First-principles data

Y₅FeAg₂ in Pbam, #55 was studied in r²SCAN, where its magnetic moment equals 0.00 μB per atom.
Within AM05, PtNi₃O₆ in R3, #146 is found to have a magnetic moment of 0.00 μB per atom.